Computed values

trigonal KTl3Mn2Cl9 (P-3m1, no. 164) / HSE06 / theoretical bandgap Eg for a single spin orientation: 4.95 eV